Within r²SCAN, cubic MnCoNiIn (space group F-43m, #216) is found to have a unit cell volume of 217.0 Å³ and a number of atoms in the cell of 16.
PrPd2Bi2 (space group P4/nmm) was studied in r²SCAN, where its volume of the conventional unit cell equals 246.8 Å³ and its number of atoms in the cell equals 10.